Sc2ZrGa9 in P4/mmm
functional: r2SCAN
Zr-site V_zz: -0.89 ×10²¹ V/m²
EFG asymmetry parameter η at the Zr site: 0.00
magnitude of the Zr quadrupole coupling constant: 3.80 MHz
highest ν_NQR(Zr): 1.14 MHz

La2GaAl2Sn in Amm2
functional: HISS
atomic volume: 25.5 A^3/atom

C16H12O5 in P-1
functional: r²SCAN+rVV10 shifted to the HSE06 gap
calculated offset of the absorption onset above the band gap: 0.30 eV
optical absorption edge at 10 μm⁻¹ (direct transitions only): 2.82 eV
direct absorption coefficient at 589 nm: 0.00 per μm
ideal solar conversion efficiency of a 0.5 micron thick PV cell without phonon-assisted absorption: 9.5 %

Rb2KZnBr5 in I4/mcm
functional: r²SCAN+rVV10
E above hull: 18 meV atom⁻¹
crystal binding energy relative to isolated atoms: 2.98 eV per atom
mass per unit volume: 3.75 g/cm^3

Ce3Cr2N6 in I4/mmm
functional: r2SCAN
electronic density of states at the Fermi level N(E_F): 0.63 per eV per atom

glassy Si17.1P9.5Ti5.1O68.3
functional: r²SCAN+rVV10
remark: a learned potential made the glass; this method failed its lab check; its conductivities tend to be low
harmonic Allen-Feldman heat conductivity at 300 K: 0.803 W/m-K
thermal diffusivity α at 300 K: 0.452 mm²/s

cubic YPt3(110) on monoclinic InGa3N4(010) [wurtzite (11-20)]
functional: r²SCAN+rVV10 with HSE06 band edges
remark: this method failed a lab check: a barrier's change between two metals on one substrate
Schottky barrier to the conduction band: 0.64 eV
Schottky barrier to the valence band: 1.55 eV

BaNb(PO4)2 in C2/m
functional: r2SCAN
n-type DOS effective mass: 5.5 m₀
N_c at 300 K: 3.2e+20 cm⁻³
gap to the next-higher conduction band in the same spin channel: 0.09 eV
effective mass of a hole (m*_h): 16 m₀
m_h* (DOS): 20 m₀
hole effective density of states (Nv) at 300 K: 2.3e+21 cm⁻³

Sc6MgPt5 in Immm
functional: r2SCAN
C_abs/V of a small sphere in water (400–700 nm): 27 μm²/μm³
C_abs/V of a small sphere in water (700–1350 nm): 5.9 μm²/μm³

Ru4NiPt3Al8 in I4/mmm
functional: PBEsol
DOS near E_F (about ±0.4 eV): 0.217 states/eV per atom

Ba11P10 in Immm
functional: r²SCAN+rVV10
atomic volume: 30.9 A^3/atom

Ba2Sr13 in P-1
functional: r2SCAN
bulk modulus B: 11 GPa

Rh2PtIn in I4/mmm
functional: r2SCAN
magnetic moment: 0.21 μ_B/atom

SiO2 in P1, neutral C interstitial, 24-atom cell, O-rich
functional: r2SCAN
ΔE_f: 4.31 eV

FeSe2 in Pa-3
functional: r2SCAN
mean atoms-in-molecules (AIM) charge on Fe: 0.62 e
mean atoms-in-molecules (AIM) charge on Se: -0.31 e

MoRuB in Pnma
functional: r2SCAN
plasma energy: 3.50 eV
rms Fermi velocity ⟨v_F²⟩^(1/2): 3.49 ×10⁵ m/s
ρ_0 × λ: 15.8 ×10⁻¹⁶ Ω m²
minimum plasma frequency: 2.13 eV
plasma frequency along the direction where it is highest: 5.12 eV
ρ × λ (best axis): 7.94 ×10⁻¹⁶ Ω m²

InGaPSb in Pmm2, +3% biaxial strain in the (100) plane
functional: PBEsol
lowest q = 0 optical phonon frequency ν_opt (minus sign if imaginary): 55.85 cm-1
mean κ_lat (T = 300 K): 13.64 W/m-K
average lattice thermal conductivity of the isotopically pure crystal at 300 K: 13.83 W/m-K

MgCu2-type ScFe2
functional: r²SCAN+SOC
orbital contribution to the Sc magnetic moment with spins oriented along the a axis: -0.003 μB
orbital contribution to the Fe magnetic moment with spins oriented along the a axis: 0.034 μB

CdZn3Te4 in P-43m, Al_{Zn}
functional: DD-RSH-CAM
remark: further charges may be stable
(+1/-1) CTL above the VBM: 2.47 eV
(+1/-1) CTL below the CBM: 0.03 eV

Ti3Nb2B4C4 in R-3m
functional: PBEsol
magnetic moment: 0.00 μ_B/atom

amorphous B39Si37Ge24 oxide
functional: r2SCAN
remark: a learned potential made the glass
ε_s: 4.114

HfTa2Ga in Cmcm
functional: r2SCAN
magnitude of the Ga quadrupole coupling constant: 14.5 MHz
highest ν_NQR(Ga): 7.92 MHz

NaBiCr2O8 in I-4m2
functional: r2SCAN
elastic stiffness constant C11: 136 GPa
elastic stiffness constant C12: 25.1 GPa
elastic stiffness constant C13: 49.3 GPa
elastic stiffness constant C33: 203 GPa
elastic stiffness constant C44: 26.8 GPa
elastic stiffness constant C66: 5.9 GPa

Mg8GeSi3O16 in P-4m2
functional: r2SCAN
bulk modulus B: 187 GPa